Formula & Symmetry & Method & Cohesive energy E_coh from ACFDT-RPA [eV atom⁻¹] \\
\hline
ScZrSi2 & Amm2, no. 38 & the RPA on formation and cohesion (on PBEsol's orbitals) & 5.44 \\